First-principles data

| Formula | Symmetry | Theory | States at the Fermi level per eV per atom of its element (Cu 3d) | States at the Fermi level per eV per atom of its element (Zn 3d) | States at the Fermi level per eV per atom of its element (Al 3p) |
|---|---|---|---|---|---|
| Cu6Zn2Al | C2/m | r2SCAN meta-GGA | 0.085 | 0.009 | 0.43 |